Simulation summary

r²SCAN gives tetragonal Au3 Ba2 Sb1 Sn4 [P-4m2] an elastic tensor component C11 of 78.0 GPa, an elastic tensor component C12 of 43.0 GPa, an elastic tensor component C13 of 50.3 GPa, an elastic tensor component C33 of 87.4 GPa, an elastic tensor component C44 of 25.3 GPa and an elastic tensor component C66 of 18.1 GPa.
r²SCAN gives monoclinic C1 Fe2 Sc2 Si2 [C2/m] a mean atomic volume of 13.6 Å³ per atom.
r²SCAN gives Heusler Ru2MnSi [Fm-3m] a Ru 4d PDOS at E_F (states/eV/Ru atom) of 0.62, a Mn 3d PDOS at E_F (states/eV/Mn atom) of 0.53 and a Si 3p PDOS at E_F (states/eV/Si atom) of 0.074.
r²SCAN predicts that triclinic O5 Pd1 Sr1 V1 [P-1] (evaluated at temperature T = 300 K) has a phononic part of the thermal conductivity for heat flow along the crystallographic a axis of 3.5 W/mK, a κ_L along b of 3.6 W/mK and a lattice thermal conductivity along the c axis of 5.2 W/mK.
r²SCAN gives trigonal Au2 C1 N1 V4 [P-3m1] a real part of the dielectric function at 633 nm of 1.2 and an absorptive part ε_2 of the complex permittivity for 633 nm light of 35.
r2SCAN+U gives cubic Fe1 O6 Sr2 Zr1 [Fm-3m] a colour parameter L* of 32, a redness (a*) of 6, a colour coordinate b* of -15 and a CIE 1976 a,b chroma of 17.
r2SCAN+rVV10 predicts that monoclinic As1 Pt1 Se4 [C2/m] has a real part of the dielectric function at 633 nm of 12 and an absorptive part ε_2 of the complex permittivity for 633 nm light of 14.
r²SCAN gives orthorhombic Ga3 La2 Pt4 [Cmce] a resistivity × MFP, worst axis of 30.7 ×10⁻¹⁶ Ω m².
r²SCAN predicts that tetragonal Br1 Ca8 P5 [I-4] has an in-plane (ab) electron effective mass of 2.1 m0 and an electron m* (∥ c) of 1.1 m0.
r²SCAN predicts that tetragonal Al2 As1 Cu1 S2 [I-4m2] has a mean atomic volume of 19.8 Å³ per atom.
r2SCAN+rVV10 predicts that TeSO4 [Cc] has a density ρ of 4.29 g/cm³, an energy relative to competing phases of 88 meV per atom and an E_coh of 3.94 eV/atom.
r²SCAN gives tetragonal Mg1 Se4 Y2 [I-42d] an electron DOS mass m_de of 1.9 m0, a conduction band effective density of states N_c at 300 K of 6.5e+19 per cm³, a CB1–CB2 separation of 0.15 eV, a hole mass of 0.75 m0, a m_h* (DOS) of 0.72 m0 and an effective density of states in the valence band at 300 K of 1.5e+19 per cm³.
r²SCAN predicts that the 121Sb Mössbauer spectrum of Sr2Pt4CuSb3 [P-4m2] has an average isomer shift relative to InSb of 1.76 mm/s.
HSE predicts that the Ti–vacancy pair moving on the La sublattice in hexagonal La2O3 [P-3m1] (q=-2) has a migration barrier in the (0 0 1) plane of 1.92 eV.
r2SCAN+rVV10 gives TaCu3Po4 [P-43m] an enthalpy of formation of -0.04 eV/atom.
r²SCAN predicts that orthorhombic B4 Nb1 Ti1 [Immm] has a modulus of rigidity of 247 GPa, an elastic modulus (E) of 572 GPa, a Poisson's ratio of 0.16, a density ρ of 5.73 g/cm³, a bulk modulus B of 278 GPa and a universal anisotropy factor A_U of 0.16.
r2SCAN+rVV10 predicts that monoclinic F2 O1 Sn2 [C2/m] has a m_e* at 13° from [10−1] of 0.83 m0, a m_e* along b of 1.2 m0 and a m_e* at 9° from [101] of 4.1 m0.
r2SCAN+rVV10 gives monoclinic Ga2 Te3 [Cc] a B_0 of 31 GPa.
r²SCAN gives cubic Bi1 Ni1 Se1 [P213] a mean Bader charge on bismuth atoms of 0.56 e, a mean Bader charge on nickel atoms of 0.09 e and a mean Bader charge on selenium atoms of -0.66 e.
r2SCAN+U predicts that tetragonal Am2 O4 Ti1 [I4/mmm] has a colour parameter L* of 41, a redness (a*) of 11, a colour coordinate b* of -11 and a CIE 1976 a,b chroma of 16.
PET-MAD-S 1.6 (machine-learned potential) gives Sc2Cu2Al2InSn [Cmmm] (+2.25% biaxial strain in the (100) plane) a mean atomic volume of 18.2 Å³ per atom.
r²SCAN predicts that cotunnite HfO2 [Pnma] (at 300 K) has a phonon thermal conductivity in the a direction inside one 100 nm grain of 6.2 W/mK, a κ_L ∥ b (within one 100 nm grain) of 7.3 W/mK and a lattice thermal conductivity along the c axis within a single 100 nm grain of 4.9 W/mK.
r2SCAN+rVV10 predicts that triclinic O8 Pu1 Te2 Tl2 [P-1] has an unsigned on-site spin magnetic moment (Pu, w/ SOC) of 1.55 μB.
r²SCAN predicts that orthorhombic Ni1 Pd2 Te2 [Ibam] has an average frequency weighted by the Ni partial VDOS of 174 1/cm, an average frequency weighted by the Pd partial VDOS of 98 1/cm and an average frequency weighted by the Te partial VDOS of 122 1/cm.